Simulation summary

1. Mg3 Sb1 (Pm3̄m, No. 221): r2SCAN volume of the unit cell 89.44 Å³, number of atoms in the cell 4
2. Cs2SeI4 (I4/mmm): HSE06 cell volume 758.5 Å³, number of formula units Z 2
3. HfNb3CN3 (Pm-3m): LDA volume of the conventional unit cell (Z = 1) 84.64 Å³
4. Bi1 Ca1 F6 K1 (Cmcm, No. 63): r2SCAN cell volume V (Z = 4) 547.9 Å³
5. Ag1 P4 Tc1 (C2/m, No. 12): r2SCAN cell volume V (Z = 4) 411.8 Å³
6. CaC2-III (C2/m): PBEsol volume of the conventional unit cell 187.7 Å³, number of atoms in the cell 12
7. Al1 Cu1 Pd1 Pt1 (Fmmm, No. 69): r2SCAN+SOC volume of the conventional unit cell 436.4 Å³, number of formula units Z 8
8. yttrium indium oxide (Pm, No. 6): PBEsol unit-cell volume 256.6 Å³, number of formula units Z 4
9. Cu5 Ni1 O8 (R3̄m, No. 166): PBEsol unit cell volume (hexagonal axes, Z = 3) 410.9 Å³
10. Co5 Gd1 (P6/mmm, No. 191): PBEsol (remark: not the ground state) volume of the unit cell 79.39 Å³, number of formula units Z 1
11. At1 Br1 F2 Sr2 (P4mm, No. 99): r2SCAN+rVV10 conventional cell volume 148.9 Å³, number of formula units Z 1
12. Cs2AgBiCl6 double perovskite (Fm-3m): BLYP volume of the conventional unit cell 1404 Å³, number of formula units Z 4, volume per atom 35.10 Å³
13. As2 O6 Sr1 (P6₃/mcm, No. 193): r2SCAN unit cell volume 224.2 Å³, number of atoms in the cell 18, volume per atom 12.45 Å³
14. Au3 Ga2 Sn1 (P6₃/mmc, No. 194): r2SCAN conventional cell volume 241.9 Å³, number of formula units Z 2, volume per atom 20.16 Å³
15. magnesium tin nitride (R3m, No. 160): PBE+D3(BJ) unit-cell volume (hexagonal axes) 169.6 Å³, number of formula units Z 3
16. Nb1 Ru2 Ti1 (P4/mmm, No. 123): OFR2 cell volume 59.68 Å³, number of formula units Z 1
17. Cr2 K1 O8 Rb1 Sr1 (R3m, No. 160): PET-OMAD-S (machine-learned potential) unit cell volume (hexagonal axes, 39 atoms) 595.2 Å³
18. Y6GeS4 (Cmcm): r2SCAN+rVV10 unit-cell volume 993.5 Å³, number of formula units Z 4
19. Re(NH₃)₂O(OH)₂·2H₂O (P1̄, No. 2): HSE06+D3 volume of the conventional unit cell 316.8 Å³, number of atoms in the cell 40, volume per atom 7.920 Å³
20. beryllium carbide (Fm3̄m, No. 225): vdW-DF-cx unit-cell volume 81.36 Å³, number of atoms in the cell 12
21. Al1 C2 Se1 Ti4 (P6̄m2, No. 187): r2SCAN conventional cell volume 109.4 Å³, number of formula units Z 1
22. F2 Li4 Se2 Sr1 (P4/mmm, No. 123): PBE+D3(BJ) cell volume V 187.8 Å³, number of formula units Z 1, volume per atom 20.87 Å³
23. Ge4 La2 Pt3 Si1 (P4̄m2, No. 115): r2SCAN volume of the conventional unit cell (10 atoms) 195.1 Å³
24. Al1 Li1 O6 Si2 (C2/c, No. 15): r2SCAN+D4 conventional cell volume (40 atoms) 386.4 Å³
25. Ba2CaO2I2 (I4/mmm): r2SCAN unit cell volume 391.2 Å³, number of formula units Z 2
26. 2H-tungsten diselenide: r2SCAN+rVV10 volume of the conventional unit cell 124.0 Å³, number of formula units Z 2, volume per atom 20.67 Å³
27. tantalum pentoxide (C2/m, No. 12): BLYP cell volume (14 atoms) 261.4 Å³, volume per atom 18.67 Å³
28. Co1 Ni2 Pd2 (I4mm, No. 107): EAM (force field) volume of the conventional unit cell (10 atoms) 127.3 Å³
29. Mg2 Y3 (P4/mmm, No. 123): PBEsol unit cell volume (10 atoms) 274.8 Å³
30. Y5 Zn6 Zr1 (Immm, No. 71): PET-MAD-S 1.6 (machine-learned potential) unit-cell volume 525.5 Å³, number of formula units Z 2
31. HfSiC2 (P63mc): PET-MAD-S 1.6 (machine-learned potential) cell volume (8 atoms) 104.9 Å³
32. GeSi3 (R3m): PET-MAD-S 1.6 (machine-learned potential) conventional cell volume (hexagonal axes, 12 atoms) 249.1 Å³